Calculated properties

Formula; Space group; Functional; Remark; Result
Sr3MnFeO7; Cmcm; SevenNet-l3i5 (machine-learned potential); not the ground state; "unit cell volume 623.6 Å³; number of formula units Z 4"
Na2CdZnF6; P21/c; DFT-r2SCAN; -; "cell volume V 253.4 Å³; number of formula units Z 2"
Cu2Sb-type Mn2Sb; -; DFT-r2SCAN; not the ground state; unit cell volume (Z = 2) 110.9 Å³
MgCd4S4Te; R3m; DFT-PBEsol; -; "cell volume (hexagonal axes) 778.5 Å³; number of formula units Z 3"